DFT results

compound	symmetry	system	theory	Sommerfeld coefficient [mJ/(mol K²)]
Pt₃Pd(0001)	P6₃/mmc, hexagonal	film 4.6 angstroms in thickness	PBEsol+DMFT	14.072